Computed values

InAs–In0.75Al0.1875Ga0.0625As heterointerface (substrate: AlSb(001)) / HSE06 + spin-orbit coupling / conduction-band offset (In0.75Al0.1875Ga0.0625As minus InAs): 0.214 eV / valence-band offset (InAs minus In0.75Al0.1875Ga0.0625As): 0.016 eV / calculated band gap E_g of InAs: 0.175 eV / calculated band gap E_g of In0.75Al0.1875Ga0.0625As: 0.406 eV
β-Ga2O3–β-Al1.25In0.25Ga0.5O3 heterointerface (substrate: β-Al1.25In0.25Ga0.5O3(001)) / a dielectric-dependent hybrid + spin-orbit coupling / conduction-band offset (β-Al1.25In0.25Ga0.5O3 minus β-Ga2O3): 0.650 eV / calculated band gap E_g of β-Ga2O3: 5.149 eV / calculated band gap E_g of β-Al1.25In0.25Ga0.5O3: 5.997 eV
In0.4375Al0.5625P–AlAs0.8125Sb0.1875 heterointerface (substrate: GaAs(110)) / HSE06 + spin-orbit coupling / conduction-band offset (AlAs0.8125Sb0.1875 minus In0.4375Al0.5625P): -0.127 eV / valence-band offset (In0.4375Al0.5625P minus AlAs0.8125Sb0.1875): -0.668 eV / calculated band gap E_g of In0.4375Al0.5625P: 2.196 eV / calculated band gap E_g of AlAs0.8125Sb0.1875: 1.402 eV
ZnTe–CdS0.125Se0.875 heterointerface (substrate: GaSb(001)) / HSE06 + spin-orbit coupling / conduction-band offset (CdS0.125Se0.875 minus ZnTe): -1.34 eV / valence-band offset (ZnTe minus CdS0.125Se0.875): 0.810 eV / calculated band gap E_g of ZnTe: 1.96 eV / calculated band gap E_g of CdS0.125Se0.875: 1.43 eV
GaAs–GaAs0.8125P0.1875 heterointerface (substrate: GaAs(001)) / HSE06 + spin-orbit coupling / conduction-band offset (GaAs0.8125P0.1875 minus GaAs): 0.0983 eV / valence-band offset (GaAs minus GaAs0.8125P0.1875): 0.0568 eV / calculated band gap E_g of GaAs: 1.30 eV / calculated band gap E_g of GaAs0.8125P0.1875: 1.46 eV
GaAs–In0.1875Ga0.8125As heterointerface (substrate: GaAs(001)) / HSE06 + spin-orbit coupling / conduction-band offset (In0.1875Ga0.8125As minus GaAs): -0.192 eV / valence-band offset (GaAs minus In0.1875Ga0.8125As): -0.0780 eV / calculated band gap E_g of GaAs: 1.30 eV / calculated band gap E_g of In0.1875Ga0.8125As: 1.03 eV
InAs–Al0.75Ga0.25As0.5Sb0.5 heterointerface (substrate: InP(001)) / HSE06 + spin-orbit coupling / conduction-band offset (Al0.75Ga0.25As0.5Sb0.5 minus InAs): 1.17 eV / valence-band offset (InAs minus Al0.75Ga0.25As0.5Sb0.5): 0.0671 eV / calculated band gap E_g of InAs: 0.319 eV / calculated band gap E_g of Al0.75Ga0.25As0.5Sb0.5: 1.56 eV
Si0.65625Ge0.28125Sn0.0625–Ge heterointerface (substrate: Ge(001)) / HSE06 + spin-orbit coupling / conduction-band offset (Ge minus Si0.65625Ge0.28125Sn0.0625): 0.392 eV / valence-band offset (Si0.65625Ge0.28125Sn0.0625 minus Ge): -0.364 eV / calculated band gap E_g of Si0.65625Ge0.28125Sn0.0625: 0.688 eV / calculated band gap E_g of Ge: 0.716 eV
LaAl0.25Sc0.75O3–PbHfO3 heterointerface (substrate: NdScO3(001)) / a dielectric-dependent hybrid + spin-orbit coupling (remark: this method failed a lab check: barrier for electrons) / conduction-band offset (PbHfO3 minus LaAl0.25Sc0.75O3): -2.51 eV
Hg0.1875Cd0.8125S/MgS0.75Te0.25 on InP(001) / HSE06 + spin-orbit coupling / conduction-band offset (MgS0.75Te0.25 minus Hg0.1875Cd0.8125S): 1.598 eV / valence-band offset (Hg0.1875Cd0.8125S minus MgS0.75Te0.25): -0.237 eV / calculated band gap E_g of Hg0.1875Cd0.8125S: 1.727 eV / calculated band gap E_g of MgS0.75Te0.25: 3.087 eV
MgSe–Hg0.125Cd0.875S heterointerface (substrate: InP(001)) / HSE06 + spin-orbit coupling / conduction-band offset (Hg0.125Cd0.875S minus MgSe): -1.395 eV / valence-band offset (MgSe minus Hg0.125Cd0.875S): -0.294 eV / calculated band gap E_g of MgSe: 3.524 eV / calculated band gap E_g of Hg0.125Cd0.875S: 1.835 eV
In0.0625Ga0.9375Sb–In0.0625Ga0.9375As0.125Sb0.875 heterointerface (substrate: In0.0625Ga0.9375Sb(001)) / HSE06 + spin-orbit coupling / conduction-band offset (In0.0625Ga0.9375As0.125Sb0.875 minus In0.0625Ga0.9375Sb): -0.132 eV / valence-band offset (In0.0625Ga0.9375Sb minus In0.0625Ga0.9375As0.125Sb0.875): 0.004 eV / calculated band gap E_g of In0.0625Ga0.9375Sb: 0.478 eV / calculated band gap E_g of In0.0625Ga0.9375As0.125Sb0.875: 0.350 eV